Computed values

[r2SCAN+rVV10] MgHg4S5 (space group I-4m2), (1110) surface plane, MgHg4S5-terminated, with MgHg4S5 beneath: calculated gap at face = 0.37 eV
[DFT-PBEsol] BaMgAg2V2O8 (space group P-3) (remark: doubtful): hole mass (harmonic mean over directions) = 2.157 m_e
[DFT-r2SCAN] CaLaPdPt (space group Amm2): elastic constant (C11) = 95.5 GPa, elastic constant (C12) = 57.9 GPa, elastic constant (C13) = 63.4 GPa, elastic constant (C22) = 89.3 GPa, elastic constant (C23) = 45.5 GPa, elastic constant (C33) = 119 GPa
[DFT-r2SCAN] CoNi2Pt (space group I-4m2): states at the Fermi level = 1.01 per eV per atom
[DFT-r2SCAN] HfTiPd (space group P4/mmm): quadrupole coupling size (Ti) = 8.28 MHz, highest NQR line (Ti) = 1.77 MHz
[DFT-r2SCAN] Ca2MnGa3 (space group P6_3/mmc): resistivity times mean free path along worst axis = 50.7 ×10⁻¹⁶ Ω m²
[DFT-r2SCAN] BiFeSbO6 (space group P312): magnon bandwidth = 66 meV
[r2SCAN+rVV10 with HSE06 band edges] cubic Co2MnGe(110)/orthorhombic Sc2Se3(001) stack (remark: this method failed a lab check: a barrier's change between two metals on one substrate): electron barrier = 0.172 eV, hole barrier = 1.08 eV
[r2SCAN+rVV10] C12H16N2O (space group P-1): electron mass (at 20° from the normal to the bc plane) = 5.8 m_e, electron mass (at 11° from [110]) = 10 m_e, electron mass (at 10° from the normal to the ab plane) = 48 m_e
[DFT-r2SCAN] Ba2Cu4USe6 (space group P2_1/c): sizes of spin moments (with spin-orbit coupling, U) = 1.91 μB, net spin moment (with spin-orbit coupling) = 1.90 μB per formula unit
[DFT-r2SCAN] BaPdO3 (space group P6_3mc): bulk modulus = 70 GPa
[DFT-r2SCAN] ScNb3S6 (space group P6_322): electrons per atom (filled shells, Sc 3d) = 1.6, electrons per atom (filled shells, Nb 4d) = 4.2, electrons per atom (filled shells, S 3p) = 4.5, band centre from the valence band top (filled shells, S 3p) = -4.56 eV